Simulation summary

At the DFT (r2SCAN) level, a neutral Cu-site vacancy in orthorhombic CdCu2GeS4 shows a change in total cell magnetization due to one vacancy of 0.00 μB.

At the DFT (r2SCAN) level, rhombohedral RhDySr3O6 [R-3c, rhombohedral] shows a ratio of bulk to shear moduli (K/G) of 1.81, a longitudinal sound velocity vL of 5.58 km/s, a transverse elastic wave velocity vt of 3.15 km/s, an average sound velocity of 3.50 km/s, a Debye temp. of 430 K and a κph,min of 1.1 W m⁻¹ K⁻¹.

According to DFT (r2SCAN), monoclinic Hf3Ca2O8(100) surface [C2/m, monoclinic] (top layer Ca, then 4 O, from the bulk band edges) has a surface IP of 4.5 eV.

At the DFT (LDA) level, monoclinic C6H3F3 [C2/c, monoclinic] (under an applied pressure of 2 GPa) (remark: doubtful) shows a hole conductivity effective mass (directional harmonic mean) of 3.617 m_e.

According to DFT (r2SCAN), amorphous Co41B24Al20Fe15 (remark: a learned potential made the glass) has a harmonic heat capacity at 100 K of 0.233 kJ/(kg K), a harmonic heat capacity at 150 K of 0.347 kJ/(kg K), a harmonic heat capacity at 200 K of 0.423 kJ/(kg K), a harmonic heat capacity at 250 K of 0.472 kJ/(kg K), a harmonic heat capacity at 300 K of 0.506 kJ/(kg K) and a harmonic heat capacity at 400 K of 0.546 kJ/(kg K).

At the r2SCAN+rVV10 level, orthorhombic Bi3Sc4As [Cmmm, orthorhombic] (remark: metallic, and in good metals electrons carry most of the heat) shows a ratio of bulk to shear moduli (K/G) of 1.73, a longitudinal sound velocity vL of 4.17 km/s, a transverse elastic wave velocity vt of 2.38 km/s, an average sound velocity of 2.65 km/s, a Debye temp. of 269 K and a κph,min of 0.58 W m⁻¹ K⁻¹.

According to DFT (r2SCAN), orthorhombic AuGeS [Pmn21, orthorhombic] has a mean Au Bader volume of 21.6 Å^3, a mean Ge Bader volume of 16.7 Å^3 and a mean S Bader volume of 22.4 Å^3.

According to DFT (r2SCAN), tetragonal Zn2Be5Cu2Ni5 [P4/mmm, tetragonal] has an average volume per atom of 10 Å^3/atom.

At the r2SCAN+rVV10 level, NaInSnBr4 [P21/m] shows a principal EFG component Vzz at the Na site of 0.54 ×10²¹ V/m², an EFG asymmetry parameter η at the Na site of 0.53, a Na quadrupolar coupling constant CQ (absolute value) of 1.36 MHz, a frequency of the uppermost Na NQR line of 0.714 MHz, a principal EFG component Vzz at the In site of -10.2 ×10²¹ V/m² and an EFG asymmetry parameter η at the In site of 0.55.

According to r2SCAN+U, monoclinic TiCoBi2O6 [Pm, monoclinic] has a shortest Ti–O distance of 1.76 Å, a shortest Co–O distance of 1.93 Å and a shortest Bi–O distance of 2.14 Å.

According to DFT (r2SCAN), trigonal BaGe4O9 [P321, trigonal] has a shortest Ge–O distance of 1.74 Å and a shortest Ba–O distance of 2.73 Å.

According to HSE06 + SOC, orthorhombic Sn3O4 [Pbam, orthorhombic] has a thermopower S (undoped, c direction, 900 K) of -464 uV/K.

At the hybrid DFT (HSE06) level, Ga3BAs4 [P-4m2] (remark: without LO-TO splitting) shows a highest phonon wavenumber at q = 0 (without LO–TO splitting) of 594 cm-1.

At the hybrid DFT (HSE06) level, KMg2MoF8 [C2/m] shows a maximum magnitude of the atomic-sphere moment μ(Mo) of 1.75 μB.

At the MACE-MPA-0 (machine-learned potential) level, hexagonal AlSc2O [P63/mmc, hexagonal] shows a softest optical mode frequency at q = 0 (negative if unstable) of 92.60 cm-1.

According to DFT (r2SCAN), orthorhombic Sc5Si2Te2 [Cmce, orthorhombic] has a total magnetic moment per atom of 0.2 μB/atom.

According to DFT (r2SCAN), rhombohedral Sn2Pd4MgLa [R-3m, rhombohedral] has an interband part of Im ε(ω) at a photon energy of 0.5 eV of 62, an interband part of Im ε(ω) at a photon energy of 0.75 eV of 33, an interband part of Im ε(ω) at a photon energy of 1 eV of 28, an interband part of Im ε(ω) at a photon energy of 1.25 eV of 19, an interband part of Im ε(ω) at a photon energy of 1.5 eV of 10 and an interband part of Im ε(ω) at a photon energy of 2 eV of 6.9.

At the hybrid DFT (HSE06) level, monoclinic VSnCa2O6 [P21/c, monoclinic] shows a maximum magnitude of the atomic-sphere moment μ(V) of 0.80 μB.

According to DFT (r2SCAN), trigonal MoIn2O3 [P3, trigonal] has a ΔHf of -1.5 eV/atom.

According to DFT (r2SCAN), TiVIr6 [P4/mmm] has a ΔHf of -0.7 eV/atom.

At the r2SCAN+rVV10 level, PtSe2 (0001) [P-3m1] on top of TaN (11-20) [P-6m2] shows an ideal work of separation (W_sep) of 1.75 J/m^2, a shortest distance across the interface of 2.34 Å and a contact potential difference Φ(PtSe2) − Φ(TaN) of 0.31 eV.

According to DFT (r2SCAN), cubic MoMgSr2O6 [Fm-3m, cubic] has a ΔE_hull of 5 meV/atom, a cohesion energy of 5.69 eV/atom and a mass density of 5.28 g/cc.

At the r2SCAN+rVV10 level, tetragonal ordered AlSb0.5As0.5 [I-42d, tetragonal] shows a bulk elastic modulus of 66 GPa.

At the DFT-PBEsol level, monoclinic Nb2PbO6 [C2/m, monoclinic] (+1.5% isotropic strain within the (001) plane) (remark: without LO-TO splitting) shows a highest phonon wavenumber at q = 0 (without LO–TO splitting) of 816 cm-1.

According to DFT-PBEsol, Ni2MnFe [P4/mmm] (1 + 1 superlattice) (remark: not the ground state) has a ΔHf of 0.0 eV/atom.

According to linear response in LDA, C40 VSi2 has a Stoner factor (maximum value) of 0.70.

At the DFT (r2SCAN) level, Li6Pb2O7 [P-1] shows a root-mean-square displacement of lithium atoms along a at 298 K of 0.129 Å, a root-mean-square displacement of lithium atoms along b at 298 K of 0.137 Å, a root mean square atomic displacement (Li, ∥ c, 298 K) of 0.115 Å, a root-mean-square displacement of lead atoms along a at 298 K of 0.081 Å, a root-mean-square displacement of lead atoms along b at 298 K of 0.068 Å and a root mean square atomic displacement (Pb, ∥ c, 298 K) of 0.077 Å.

At the DFT (r2SCAN) level, hexagonal In3Rh2RuMg3 [P-62m, hexagonal] shows a Ru quadrupolar coupling constant CQ (absolute value) of 55.0 MHz, a frequency of the uppermost Ru NQR line of 16.5 MHz, a principal EFG component Vzz at the Rh site of -0.40 ×10²¹ V/m², an EFG asymmetry parameter η at the Rh site of 0.00, a principal EFG component Vzz at the In site of -13.1 ×10²¹ V/m² and an EFG asymmetry parameter η at the In site of 0.70.

According to r2SCAN+rVV10, the 121Sb Mössbauer parameters of monoclinic Hf2SbTe2 [P21/m, monoclinic] has an isomer shift at Sb nuclei (InSb standard) of 1.10 mm/s, a quadrupole coupling eQV_zz at the Sb site of 2.90 mm/s, a principal EFG component Vzz at the Sb site of -6.61 ×10²¹ V/m² and an EFG asymmetry parameter η at the Sb site of 0.19.

At the r2SCAN+rVV10 level, amorphous Hf0.61Nb0.34Si0.05O2.17 (remark: a learned potential made the glass) shows an ε∞ of 4.35 and an ε(0) of 19.6.

According to r2SCAN + SOC, monoclinic C6H12F6O8S4Sr [C2/c, monoclinic] has a band gap Eg including spin-orbit coupling (r2SCAN) of 5.78 eV.

According to hybrid DFT (HSE06), a disordered solid solution of SrSixGe1−xO3 (x = 0.75) [C2/c, monoclinic] has a calculated E_gap with SO coupling of 5.93 eV, a calculated Eg (direct) of 6.07 eV and a calculated band gap bowing parameter of 1.09 eV.